Calculated properties

DFT-r2SCAN gives tetragonal Ag3Pt2 (I4/mmm, #139) a volume of the unit cell (Z = 2) of 163.2 Å³ and a volume per atom of 16.32 Å³.
DFT-PBEsol gives La3Rh2AgIn3 (P-62m) a cell volume V (9 atoms) of 207.9 Å³.